Calculated properties

Formula, Symmetry, Theory, rms vibrational amplitude of O in the a direction at 298 K [angstrom], √⟨u_b²⟩ of O at 298 K [angstrom], rms vibrational amplitude of oxygen in the c direction at 298 K [angstrom], rms vibrational amplitude of S in the a direction at 298 K [angstrom], √⟨u_b²⟩ of S at 298 K [angstrom], rms vibrational amplitude of sulfur in the c direction at 298 K [angstrom]
La2Ta3O8S2, Pnnm, r2SCAN, 0.080, 0.086, 0.077, 0.081, 0.079, 0.081